Q: What does DFT (r2SCAN) give for La2O6Pu (space group Immm, orthorhombic)?
A: The E_hull is 55 meV/atom, the cohesive energy E_c is 6.44 eV/atom, the density is 8.06 g/cc and the formation energy with SOC is -3.357 eV/atom.

Q: What does DFT (r2SCAN) give for Ba2InSi (space group Amm2, orthorhombic)?
A: The average Ba Bader charge is 1.15 e, the average In Bader charge is -1.00 e and the average Si Bader charge is -1.29 e.

Task: estimate the hybrid DFT (HSE06) result for Cl8H2HgPu (space group P-1, triclinic).
Answer: calculated band gap E_g 2.5 eV

Task: estimate the r²SCAN with spin–orbit coupling result for holes in the valence band of AgMo2O8Sc (space group P-3m1, trigonal) (remark: The holes are so heavy that they may hop rather than move in bands, which the calculation assumes).
Answer: highest power factor normalised by the relaxation time at 300 K 2.3 ×10¹⁰ W/(m K² s), highest power factor normalised by the relaxation time at 600 K 1.7 ×10¹⁰ W/(m K² s) and highest power factor normalised by the relaxation time at 900 K 1.3 ×10¹⁰ W/(m K² s)

Task: estimate the r²SCAN+rVV10 result for InSe8Zr4 (space group R-3m, rhombohedral).
Answer: Drude plasma energy ħΩ_p 1.98 eV, Fermi-surface rms average of v_F 3.53 ×10⁵ m/s, λ × ρ_0 46.7 ×10⁻¹⁶ Ω m², minimum plasma frequency 0.75 eV, ω_p,max 2.36 eV and product of bulk resistivity and mean free path (ρ_0λ) along the optimal axis 33.2 ×10⁻¹⁶ Ω m²

Task: estimate the DFT (r2SCAN) result for GaNb2Ti (space group P4/mmm, tetragonal).
Answer: ⟨ε_2^inter⟩ (800–2500 nm) 47

Q: What does r²SCAN with HSE06 band edges give for a Sb-for-Si substitution in FeRuSiTi (space group F-43m, cubic) (in the growth that favours it most)?
A: The energy of defect formation with the Fermi level at the gap centre is 1.46 eV.

Q: What does PBEsol with spin–orbit coupling give for YAu (space group Cmcm)?
A: The T_c assuming an effective Coulomb repulsion μ* of 0.10 is 0.14 K and the T_c assuming an effective Coulomb repulsion μ* of 0.16 is 0.00 K.